[r²SCAN+rVV10] monoclinic Ga₂Se₅ (C2): volume of the unit cell = 352.9 Å³, number of atoms in the cell = 14
[AM05] orthorhombic MgPb₂ZnTe₄ (Pmm2): volume of the unit cell = 307.8 Å³, number of formula units Z = 1
[DFT (PBE)] rhombohedral Ba₂LaTaO₆ (R3̄): volume of the unit cell (hexagonal axes, Z = 3) = 497.0 Å³, volume per atom = 16.57 Å³
[DFT (r2SCAN)] hexagonal ZnTe (P6₄22): volume of the unit cell = 155.3 Å³, number of atoms in the cell = 6
[DFT (r2SCAN)] KMo3Te3 (P63/m): volume of the unit cell (14 atoms) = 383.2 Å³
[DFT (r2SCAN)] monoclinic TiWPtCu (Pm): volume of the unit cell = 118.1 Å³, number of formula units Z = 2
[SevenNet-l3i5 (machine-learned potential)] tetragonal LuSi₂NbO₈ (I4̄m2): volume of the unit cell = 266.5 Å³, number of formula units Z = 2, volume per atom = 11.10 Å³
[optB86b-vdW] TaGa2 (Cmcm): volume of the unit cell = 193.6 Å³, number of formula units Z = 4
[r²SCAN+rVV10] orthorhombic PbCu₂SiS₄ (Ama2): volume of the unit cell = 633.3 Å³, number of formula units Z = 4
[DFT (r2SCAN)] orthorhombic Ca₂RhH₇ (Imm2): volume of the unit cell = 246.8 Å³, number of atoms in the cell = 20
[DFT (LDA)] θ-CuAl₂: volume of the unit cell = 168.5 Å³, number of atoms in the cell = 12
[DFT (PBEsol)] ScCu2InO4 (P-3m1): volume of the unit cell (8 atoms) = 104.6 Å³
[DFT (r2SCAN)] FeNi5 (P4/mmm): volume of the unit cell (6 atoms) = 64.33 Å³
[DFT (r2SCAN)] rhombohedral NaAgClBr (R3m): volume of the unit cell (hexagonal axes, Z = 3) = 280.2 Å³, volume per atom = 23.35 Å³
[DFT (PBEsol)] MgCdPbHgSe4 (I-4): volume of the unit cell = 483.1 Å³, number of atoms in the cell = 16
[r²SCAN+rVV10] WMoSSe3 (P3m1): volume of the unit cell = 120.2 Å³, number of formula units Z = 1